Computed values

With r²SCAN, we obtain for InVO₄-I a position of the strongest infrared absorption band of 620 cm-1, an infrared intensity I_IR of the strongest IR-active phonon of 983 km/mol, an IR intensity summed over all modes of 5204 km/mol and a maximum polar-mode LO frequency ω_LO of 1054 cm-1.
With r2SCAN and HSE06, we obtain for CuMg2O3 [C2/m] a position of the strongest infrared absorption band of 476 cm-1, an infrared intensity I_IR of the strongest IR-active phonon of 1156 km/mol, an IR intensity summed over all modes of 3577 km/mol and a maximum polar-mode LO frequency ω_LO of 728 cm-1.
With GGA-PBEsol, we obtain for GdInO₃ [P6₃cm] a position of the strongest infrared absorption band of 268 cm-1, an infrared intensity I_IR of the strongest IR-active phonon of 1717 km/mol, an IR intensity summed over all modes of 3539 km/mol and a maximum polar-mode LO frequency ω_LO of 614 cm-1.
Calculations on SrErCuS₃ [Cmcm] with r²SCAN yield a position of the strongest infrared absorption band of 193 cm-1, an infrared intensity I_IR of the strongest IR-active phonon of 692 km/mol, an IR intensity summed over all modes of 1996 km/mol and a maximum polar-mode LO frequency ω_LO of 303 cm-1.
Calculations on C₄H₆AgN₃ [I4̄2d] with r2SCAN+rVV10 and r2SCAN yield a position of the strongest infrared absorption band of 1420 cm-1, an infrared intensity I_IR of the strongest IR-active phonon of 268 km/mol, an IR intensity summed over all modes of 965 km/mol and a maximum polar-mode LO frequency ω_LO of 3128 cm-1.
With r2SCAN and HSE06, we obtain for BaCuAs₂O₇ [P2₁/c] a position of the strongest infrared absorption band of 804 cm-1, an infrared intensity I_IR of the strongest IR-active phonon of 539 km/mol, an IR intensity summed over all modes of 5867 km/mol and a maximum polar-mode LO frequency ω_LO of 928 cm-1.
Calculations on MgNi₂O₃ [Immm] with r2SCAN+U and HSE06 yield a position of the strongest infrared absorption band of 403 cm-1, an infrared intensity I_IR of the strongest IR-active phonon of 1116 km/mol, an IR intensity summed over all modes of 3395 km/mol and a maximum polar-mode LO frequency ω_LO of 640 cm-1.
Calculations on AgSO4·H2O [P-1] with r2SCAN and HSE06 yield a position of the strongest infrared absorption band of 3326 cm-1, an infrared intensity I_IR of the strongest IR-active phonon of 2388 km/mol, an IR intensity summed over all modes of 10358 km/mol and a maximum polar-mode LO frequency ω_LO of 3406 cm-1.
Calculations on Sr₃Fe₃N₅ [P1̄] with r2SCAN and HSE06 yield a position of the strongest infrared absorption band of 531 cm-1, an infrared intensity I_IR of the strongest IR-active phonon of 1053 km/mol, an IR intensity summed over all modes of 9058 km/mol and a maximum polar-mode LO frequency ω_LO of 710 cm-1.
With r2SCAN+rVV10 and r2SCAN, we obtain for BaAu2GeSe4 [I222] a position of the strongest infrared absorption band of 259 cm-1, an infrared intensity I_IR of the strongest IR-active phonon of 228 km/mol, an IR intensity summed over all modes of 876 km/mol and a maximum polar-mode LO frequency ω_LO of 280 cm-1.
With r²SCAN, we obtain for LiBeSb [P63mc] a position of the strongest infrared absorption band of 274 cm-1, an infrared intensity I_IR of the strongest IR-active phonon of 730 km/mol, an IR intensity summed over all modes of 1128 km/mol and a maximum polar-mode LO frequency ω_LO of 461 cm-1.
Calculations on LiLa2SbO6 [P21/c] with r²SCAN yield a position of the strongest infrared absorption band of 374 cm-1, an infrared intensity I_IR of the strongest IR-active phonon of 780 km/mol, an IR intensity summed over all modes of 7811 km/mol and a maximum polar-mode LO frequency ω_LO of 668 cm-1.
With PBEsol+U, we obtain for BaCuO₂ [Cmcm] a position of the strongest infrared absorption band of 421 cm-1, an infrared intensity I_IR of the strongest IR-active phonon of 654 km/mol, an IR intensity summed over all modes of 2233 km/mol and a maximum polar-mode LO frequency ω_LO of 608 cm-1.
With r²SCAN, we obtain for Pb₂WO₅ [C2/m] a position of the strongest infrared absorption band of 813 cm-1, an infrared intensity I_IR of the strongest IR-active phonon of 1337 km/mol, an IR intensity summed over all modes of 5969 km/mol and a maximum polar-mode LO frequency ω_LO of 946 cm-1.
Calculations on YWO₄ [C2] with r2SCAN+U and HSE06 yield a position of the strongest infrared absorption band of 542 cm-1, an infrared intensity I_IR of the strongest IR-active phonon of 906 km/mol, an IR intensity summed over all modes of 6230 km/mol and a maximum polar-mode LO frequency ω_LO of 857 cm-1.
With r²SCAN, we obtain for ScAs₃O₉ [Cc] a position of the strongest infrared absorption band of 854 cm-1, an infrared intensity I_IR of the strongest IR-active phonon of 1173 km/mol, an IR intensity summed over all modes of 9863 km/mol and a maximum polar-mode LO frequency ω_LO of 1026 cm-1.
With r2SCAN+rVV10 and r2SCAN, we obtain for PbICl [Pnma] a position of the strongest infrared absorption band of 32 cm-1, an infrared intensity I_IR of the strongest IR-active phonon of 186 km/mol, an IR intensity summed over all modes of 733 km/mol and a maximum polar-mode LO frequency ω_LO of 205 cm-1.
With PBEsol+U, we obtain for MgV₂O₅ [Cmcm] a position of the strongest infrared absorption band of 503 cm-1, an infrared intensity I_IR of the strongest IR-active phonon of 1586 km/mol, an IR intensity summed over all modes of 5801 km/mol and a maximum polar-mode LO frequency ω_LO of 1070 cm-1.
Calculations on Gd2TiO5 [Pnma] with GGA-PBEsol yield a position of the strongest infrared absorption band of 314 cm-1, an infrared intensity I_IR of the strongest IR-active phonon of 1630 km/mol, an IR intensity summed over all modes of 8392 km/mol and a maximum polar-mode LO frequency ω_LO of 860 cm-1.
With r2SCAN+U and HSE06, we obtain for AgCuCr2O4 [P-6m2] a position of the strongest infrared absorption band of 499 cm-1, an infrared intensity I_IR of the strongest IR-active phonon of 3137 km/mol, an IR intensity summed over all modes of 4326 km/mol and a maximum polar-mode LO frequency ω_LO of 758 cm-1.
Calculations on Sr2CoWO6 [P21/c] with r2SCAN+U and HSE06 yield a position of the strongest infrared absorption band of 607 cm-1, an infrared intensity I_IR of the strongest IR-active phonon of 1360 km/mol, an IR intensity summed over all modes of 10246 km/mol and a maximum polar-mode LO frequency ω_LO of 758 cm-1.
With r2SCAN+U+rVV10 and HSE06, we obtain for CoW₂Cl₁₀ [Cc] a position of the strongest infrared absorption band of 363 cm-1, an infrared intensity I_IR of the strongest IR-active phonon of 419 km/mol, an IR intensity summed over all modes of 1892 km/mol and a maximum polar-mode LO frequency ω_LO of 387 cm-1.
Calculations on Sr4OI6 [P63mc] with r2SCAN+rVV10 and r2SCAN yield a position of the strongest infrared absorption band of 332 cm-1, an infrared intensity I_IR of the strongest IR-active phonon of 1040 km/mol, an IR intensity summed over all modes of 2402 km/mol and a maximum polar-mode LO frequency ω_LO of 369 cm-1.
With r²SCAN, we obtain for barytocalcite BaCa(CO₃)₂ a position of the strongest infrared absorption band of 1466 cm-1, an infrared intensity I_IR of the strongest IR-active phonon of 2064 km/mol, an IR intensity summed over all modes of 7176 km/mol and a maximum polar-mode LO frequency ω_LO of 1593 cm-1.